r²SCAN run on PdPtH6 [R-3] finished: formation enthalpy = 0.1 eV atom⁻¹
MACE-MPA-0+D3(BJ) (machine-learned potential) run on RbCaSbI6 [P312] finished: formation enthalpy = -1.4 eV atom⁻¹
PBEsol run on ordered Cu2Al0.5In0.5S3 [Cm] finished: formation enthalpy = -0.5 eV atom⁻¹
OFR2 run on Ga7N2P4As [R3m] (remark: doubtful: it includes the strain energy of another functional's geometry) finished: formation enthalpy = -0.3 eV atom⁻¹
r²SCAN run on NbB [Pnma] finished: formation enthalpy = -0.8 eV atom⁻¹
MS0 run on Ga4Al3As7 [R3] (remark: doubtful: it includes the strain energy of another functional's geometry) finished: formation enthalpy = -0.5 eV atom⁻¹
r2SCAN+U run on BaCrAsO6 [P312] finished: formation enthalpy = -2.1 eV atom⁻¹
r²SCAN run on Sr2ScSbO6 [P21/c] finished: formation enthalpy = -3.0 eV atom⁻¹
SevenNet-l3i5 (machine-learned potential) run on Ta5VPtSb [Pmm2] finished: formation enthalpy = -0.2 eV atom⁻¹
LDA run on BaPdS3 [P63/mmc] (remark: doubtful: it includes the strain energy of another functional's geometry) finished: formation enthalpy = -1.1 eV atom⁻¹
r²SCAN run on Ca3Y3MnS8 [R-3m] finished: formation enthalpy = -2.2 eV atom⁻¹
r2SCAN+U run on Li2CeMoF8 [P-1] finished: formation enthalpy = -3.4 eV atom⁻¹